Simulation summary

PBEsol gives cubic Ca2TiGeO6 [Fm-3m] (remark: doubtful) a hole mass (harmonic mean over directions) of 1.058 m_e.
HSE06 gives trigonal Cs6OSe2 [P-3m1] (at 0.5 GPa) a lattice constant a of 8.004 Å, a lattice constant c of 6.178 Å, a density of 4.706 g/cm³, a mean distance to the nearest neighbour of 3.013 Å, a shortest distance from Cs to its first shell of neighbours of 2.827 Å and a longest distance from Cs to its first shell of neighbours of 2.827 Å.
r2SCAN+U predicts that hexagonal manganese titanium oxide Mn3TiO8 [P6_3mc] (at 300 K) has a cubic forces at classical thermal displacements percent of harmonic of 13, a four phonon percent of heat carrying phonons scattering of 2 and a tunnelling percent of conductivity of 2.
r²SCAN predicts that tetragonal Mg-Zr-Ag compound MgZrAg [P4/nmm] has a density of 6.08 g/cm³, an energy above competing phases of 5 meV/atom, a cohesive energy of 3.56 eV/atom and a states at Fermi level of 0.32 per eV per atom.
r²SCAN predicts that monoclinic yttrium molybdenum aluminum carbide Y4Mo2Al3C3 [C2/c] has a states at the Fermi level per eV per atom of its element (Y 4d) of 0.50, a states at the Fermi level per eV per atom of its element (Mo 4d) of 0.89, a states at the Fermi level per eV per atom of its element (Al 3p) of 0.27 and a states at the Fermi level per eV per atom of its element (C 2p) of 0.18.
Experimentally, unstrained ZrS3 (P21/m) has a highest zone-centre phonon of 530 cm⁻¹ (298 K, Ag mode, Raman). PET-OMat-S+D3(BJ) (machine-learned potential) predicts that ZrS3 [P21/m] (+2% uniaxial strain along [100], other dimensions held) (remark: without LO-TO splitting) has a top optical phonon of 516 cm-1.
r2SCAN+rVV10 with HSE06 band edges predicts that the S(P) defect in monoclinic barium phosphide BaP3 [C2/m] (site 8j at 0.08 0.27 0.71, in the growth that favours it most) (remark: further charges may be stable) has a formation energy with Fermi level in mid gap of 1.34 eV.
r2SCAN+U gives rhombohedral barium nickel chromium oxide BaNiCr2O8 [R-3] an electron density of states mass of 15 m_e, an effective density of conduction states at 300 K of 1.4e+21 per cm³, a distance to the next conduction band of its spin of 0.00 eV, a distance to the conduction bottom of the other spin of 0.03 eV, a hole mass of 4.0 m_e and a hole density of states mass of 8.8 m_e.
r²SCAN predicts that L10 CrPt [P4/mmm] has an interband ε2 (0.5 eV) of 20, an interband ε2 (0.75 eV) of 34, an interband ε2 (1 eV) of 40, an interband ε2 (1.25 eV) of 41, an interband ε2 (1.5 eV) of 31 and an interband ε2 (2 eV) of 19.
r²SCAN predicts that Sc3CuGa2 [P4/mmm] has a resistivity times mean free path along worst axis of 20.2 ×10⁻¹⁶ Ω m².
r²SCAN predicts that orthorhombic Ca5TiN4F2 [Amm2] has an energy above hull of 106 meV/atom, a cohesive energy of 4.97 eV/atom and a density of 3.04 g/cm³.
r²SCAN gives Sc5NiPd2 [Pbam] a plasma frequency of 2.38 eV, a rms Fermi velocity of 2.20 ×10⁵ m/s, a resistivity times mean free path of 21.0 ×10⁻¹⁶ Ω m², a lowest plasma frequency of 1.86 eV, a highest plasma frequency of 2.83 eV and a resistivity times mean free path along best axis of 16.9 ×10⁻¹⁶ Ω m².
r²SCAN predicts that a dilute Sn solute in Zr2TiN [Immm] has a heat of solution of Sn of 1.42 eV, a heat of solution of Sn at saturation of 3.11 eV and a change of volume by one atom of Sn of -0.4 Å³.
r²SCAN predicts that Lu2O2(CO3) [Cmcm] has an electrons per atom (filled shells, O 2p) of 4.8 and a band centre from the valence band top (filled shells, O 2p) of -2.84 eV.
HSE06 predicts that trimeric TcOF4 has a computed least direct gap of 3.45 eV.
BEEF-vdW gives Ca4OS3 [Pmn21] (+2.4% shear strain between [100] and [010]) a computed band gap of 3.05 eV.
r²SCAN predicts that orthorhombic Rb-Pt-Cd compound Rb2PtCd [Cmcm] has a volume of 33.9 Å³/atom.
r²SCAN predicts that CsCl-type MnPd (-2.4% biaxial strain in the (001) plane) (remark: not the ground state; doubtful) has an energy relative to the unstrained cell of -8.430 meV/atom.
r2SCAN+rVV10 gives monoclinic gold antimonide AuSb5 [C2/m] an absorption of a small sphere in water (400 to 700 nm) of 5.8 μm²/μm³ and an absorption of a small sphere in water (700 to 1350 nm) of 1.1 μm²/μm³.
Measurements on BaWO4 (I41/a) find a formation enthalpy of -1634 kJ/mol (tetragonal). r²SCAN gives tetragonal BaWO4 an energy of formation of -2.88 eV/atom.
PBEsol gives orthorhombic potassium titanium oxide K2TiO3 [Imm2] a hole mass (harmonic mean over directions) of 2.554 m_e, a shear modulus (Hill average) of 29.36 GPa, a Young's modulus (Hill average) of 75.94 GPa, a Poisson's ratio (Hill average) of 0.293 and a longitudinal speed of sound in a polycrystal of 5.657 km/s.
r²SCAN predicts that rhombohedral Ca-Ni-Pt compound Ca3Ni8Pt [R-3m] (remark: metallic, and in good metals electrons carry most of the heat) has a bulk over shear modulus of 2.22, a longitudinal sound speed of 5.14 km/s, a transverse sound speed of 2.73 km/s, a mean sound speed of 3.05 km/s, a Debye temperature of 371 K and a minimum lattice thermal conductivity of 0.99 W/(m K).
r²SCAN gives Sc2CrRh9 [P4/mmm] a bulk modulus of 214 GPa.
MACE-MPA-0 (machine-learned potential) gives monoclinic magnesium lead tin selenide MgPb2SnSe4 [C2/m] (at 3 GPa) a lowest optical phonon at the zone centre (negative if imaginary) of 45.63 cm⁻¹.
DD-RSH-CAM gives the Va(Li) defect in triclinic cesium lithium titanium oxide Cs3LiTi7O16 [P1] (remark: further charges may be stable) a transition level above valence band (+3/0) of 1.69 eV, a transition level below conduction band (+3/0) of 4.58 eV, a transition level above valence band (0/-1) of 2.31 eV and a transition level below conduction band (0/-1) of 3.96 eV.
HISS gives trigonal Ru-Al compound Ru2Al [P-3m1] (on the lattice of Cu2Al) a net moment of 0.34 μB/atom.
r2SCAN+SOC gives the (010) surface of Pd2In [Pnma] (6.3 Å film) a work function of 4.52 eV.
r2SCAN with HSE06 band edges gives the C(N) defect in cubic Sr2NF [Fd-3m] (remark: further charges may be stable) a unpaired electrons (charge +1) of 2, a unpaired electrons (charge 0) of 1 and a unpaired electrons (charge -1) of 0.00.
r2SCAN+rVV10 predicts that corundum-type Cr2O3(01-12) on wurtzite-derived Zn2PN3(100) has a work of separation of 2.75 J/m², a shortest distance across of 1.96 Å and an interface dipole of 0.558 eV.
HSE06 predicts that alpha-YSF [P4/nmm] has a computed smallest direct gap of 2.237 eV, a shear modulus (Hill average) of 59.12 GPa, a Young's modulus (Hill average) of 150.9 GPa, an elastic constant C11 of 187.6 GPa, an elastic constant C12 of 77.66 GPa and an elastic constant C13 of 75.35 GPa.
r²SCAN gives trigonal Ti-Nb-Mo compound Ti6NbMo2 [P-3m1] a unscreened plasma energy of free electrons of 3.72 eV, a least unscreened plasma energy over polarisations of 3.40 eV, a lowest plasmon of 9.35 eV, a plasmonic quality −ε1/ε2 at 633 nm of 0.25, a sunlight absorbed by an opaque piece of 36 % and a daylight through a 10 nm film of 21 %.
r²SCAN predicts that Zr3SnN2 [P63/mmc] has a shear modulus of 104 GPa, a Young's modulus of 261 GPa, a Poisson ratio of 0.26, a density of 7.54 g/cm³, a hydrostatic bulk modulus of 178 GPa and a universal anisotropy index of 0.03.